tetragonal CaCo₂P₂ in I4/mmm by optPBE-vdW => magnetic moment per formula unit 1.16 μB
CaLaAg2O4 in P4/mmm by DFT (r2SCAN) => magnetic moment per formula unit 0.00 μB
CrSe2 in P-3m1 by DFT-LDA => magnetic moment per formula unit 2.19 μB
monoclinic RbEuCr₂O₈ in C2/m by DFT (r2SCAN) => magnetic moment per formula unit 6.0 μB
monoclinic Zn₂TiTe₄ in P2₁/m by r2SCAN+rVV10 => magnetic moment per formula unit 0.00 μB
hexagonal HfTi₆Sn₄ in P6̄m2 by DFT (r2SCAN) => magnetic moment per formula unit 0.00 μB
monoclinic Y₄CuO₇ in C2/m by r2SCAN+U => magnetic moment per formula unit 0.00 μB
monoclinic PbScAlS₄ in P2₁ by DFT (r2SCAN) => magnetic moment per formula unit 0.00 μB